## FeSe2I [C2/m]
SOGGA results
theoretical band gap: 0.00 eV

## MgFeCo₂C [C2/m]
HSE06 hybrid DFT results
theoretical band gap: 0.00 eV